PBE+U run on MnO6RhSr2 [P-3m1, #164] finished: unit cell volume (Z = 3) = 373.8 Å³
r2SCAN meta-GGA run on Na2O7Si2Zn2 [C2221, #20] finished: unit cell volume (52 atoms) = 638.0 Å³
r2SCAN+rVV10 run on CuZn5 [P-62m, #189] finished: unit cell volume (6 atoms) = 79.26 Å³
DFT (PBEsol) run on BaCuFSe [P4/nmm, #129] finished: unit cell volume = 157.8 Å³, number of atoms in the cell = 8
MACE-MPA-0 (machine-learned potential) run on O6Pb3W [C2/m, #12] finished: unit cell volume = 327.0 Å³, number of formula units Z = 2
DFT-LDA run on ordered Al0.75In0.25N [Pm-3m, #221] finished: unit cell volume (8 atoms) = 75.36 Å³, volume per atom = 9.419 Å³
r2SCAN meta-GGA run on HfN5V4 [I4/m, #87] finished: unit cell volume = 188.2 Å³, number of formula units Z = 2
SevenNet-l3i5 (machine-learned potential) run on AlAs3Ga3Sb [P3m1, #156] finished: unit cell volume = 201.3 Å³, number of atoms in the cell = 8